Computed values

Task: estimate the DFT (r2SCAN) result for Ca2Zn3Al (Cm).
Answer: volume of the unit cell (12 atoms) 253.7 Å³

Task: estimate the DFT-PBEsol result for Ca8SnGeP2 (I4/mmm).
Answer: volume of the unit cell 692.3 Å³, number of formula units Z 2 and volume per atom 28.85 Å³